Hf2As2TeS (Imm2, orthorhombic) | DFT-r2SCAN | states at Fermi level with spin-orbit coupling 0.08 per eV per atom